DFT results

NbNiRuGa (#119) by r2SCAN -> mean Bader atomic volume of niobium 12.9 Å3, mean Bader atomic volume of nickel 12.6 Å3, mean Bader atomic volume of ruthenium 17.4 Å3, mean Bader atomic volume of gallium 12.8 Å3
KMoCl$_{6}$ (#8) by r2SCAN+U+rVV10 -> mean Bader atomic volume of potassium 21.7 Å3, mean Bader atomic volume of molybdenum 11.2 Å3, mean Bader atomic volume of chlorine 29.8 Å3
Sr2Pd3CuSi4 (P-4m2) by r2SCAN -> mean Bader atomic volume of strontium 17.2 Å3, mean Bader atomic volume of palladium 21.6 Å3, mean Bader atomic volume of copper 15.4 Å3, mean Bader atomic volume of silicon 17.0 Å3
LiIr$_{3}$ (#44) by r2SCAN -> mean Bader atomic volume of lithium 2.9 Å3, mean Bader atomic volume of iridium 17.2 Å3
TlHF3 (C2/c) by r2SCAN -> mean Bader atomic volume of thallium 21.9 Å3, mean Bader atomic volume of hydrogen 0.8 Å3, mean Bader atomic volume of fluorine 14.4 Å3
AcZnSbO5 (C2/c) by r2SCAN -> mean Bader atomic volume of zinc 10.9 Å3, mean Bader atomic volume of actinium 21.5 Å3, mean Bader atomic volume of antimony 8.9 Å3, mean Bader atomic volume of oxygen 14.0 Å3
Zr2AuC (Cmcm) by r2SCAN -> mean Bader atomic volume of zirconium 13.7 Å3, mean Bader atomic volume of gold 24.6 Å3, mean Bader atomic volume of carbon 14.6 Å3
MnAlCr$_{2}$Se$_{6}$ (#146) by r2SCAN -> mean Bader atomic volume of manganese 11.3 Å3, mean Bader atomic volume of aluminum 5.7 Å3, mean Bader atomic volume of chromium 11.0 Å3, mean Bader atomic volume of selenium 27.7 Å3
Ca$_{3}$Zn$_{8}$In$_{3}$ (#71) by r2SCAN -> mean Bader atomic volume of calcium 14.5 Å3, mean Bader atomic volume of zinc 20.3 Å3, mean Bader atomic volume of indium 26.0 Å3
Ra$_{3}$In$_{2}$O$_{5}$Br$_{2}$ (#139) by r2SCAN -> mean Bader atomic volume of radium 27.1 Å3, mean Bader atomic volume of indium 12.7 Å3, mean Bader atomic volume of oxygen 14.7 Å3, mean Bader atomic volume of bromine 35.7 Å3
Hf$_{2}$Co$_{2}$Ir$_{2}$ZnAl (#115) by r2SCAN -> mean Bader atomic volume of hafnium 12.0 Å3, mean Bader atomic volume of cobalt 14.0 Å3, mean Bader atomic volume of iridium 23.9 Å3, mean Bader atomic volume of zinc 11.8 Å3, mean Bader atomic volume of aluminum 6.3 Å3
IrTe$_{7}$Br$_{7}$ (#2) by r2SCAN+rVV10 -> mean Bader atomic volume of iridium 20.2 Å3, mean Bader atomic volume of tellurium 28.6 Å3, mean Bader atomic volume of bromine 34.9 Å3
TiF (#156) by r2SCAN+U+rVV10 -> mean Bader atomic volume of titanium 14.0 Å3, mean Bader atomic volume of fluorine 13.2 Å3
NbPtTe$_{5}$ (#63) by r2SCAN+rVV10 -> mean Bader atomic volume of platinum 20.6 Å3, mean Bader atomic volume of niobium 14.7 Å3, mean Bader atomic volume of tellurium 32.3 Å3
PaTiCl$_{6}$ (#12) by r2SCAN+U+rVV10 -> mean Bader atomic volume of protactinium 19.7 Å3, mean Bader atomic volume of titanium 11.6 Å3, mean Bader atomic volume of chlorine 30.7 Å3
spinel CuTi$_{2}$S$_{4}$ by r2SCAN -> mean Bader atomic volume of copper 13.2 Å3, mean Bader atomic volume of titanium 9.2 Å3, mean Bader atomic volume of sulfur 23.2 Å3
Sr2CaSnSe4 (P2/m) by r2SCAN+rVV10 -> mean Bader atomic volume of strontium 19.3 Å3, mean Bader atomic volume of calcium 14.3 Å3, mean Bader atomic volume of tin 24.0 Å3, mean Bader atomic volume of selenium 37.9 Å3
CaMnOSe (#62) by r2SCAN -> mean Bader atomic volume of calcium 13.3 Å3, mean Bader atomic volume of manganese 13.6 Å3, mean Bader atomic volume of oxygen 16.1 Å3, mean Bader atomic volume of selenium 35.0 Å3
NiPd$_{2}$Pt (#99) by r2SCAN -> mean Bader atomic volume of nickel 10.0 Å3, mean Bader atomic volume of palladium 14.9 Å3, mean Bader atomic volume of platinum 16.3 Å3
Ba$_{3}$YInS$_{6}$ (#167) by r2SCAN+rVV10 -> mean Bader atomic volume of barium 26.3 Å3, mean Bader atomic volume of yttrium 15.3 Å3, mean Bader atomic volume of indium 14.5 Å3, mean Bader atomic volume of sulfur 30.4 Å3
C$_{6}$H$_{5}$ClIN (#19) by r2SCAN+rVV10 -> mean Bader atomic volume of carbon 10.5 Å3, mean Bader atomic volume of hydrogen 5.5 Å3, mean Bader atomic volume of nitrogen 15.8 Å3, mean Bader atomic volume of iodine 42.6 Å3, mean Bader atomic volume of chlorine 31.9 Å3
RbZnScSe$_{3}$ (#63) by r2SCAN+rVV10 -> mean Bader atomic volume of rubidium 27.4 Å3, mean Bader atomic volume of zinc 13.5 Å3, mean Bader atomic volume of scandium 10.8 Å3, mean Bader atomic volume of selenium 34.7 Å3
Cu$_{2}$NiAl (#59) by r2SCAN -> mean Bader atomic volume of copper 13.1 Å3, mean Bader atomic volume of nickel 14.2 Å3, mean Bader atomic volume of aluminum 6.2 Å3
RhHg$_{2}$ (#123) by r2SCAN -> mean Bader atomic volume of rhodium 16.9 Å3, mean Bader atomic volume of mercury 23.4 Å3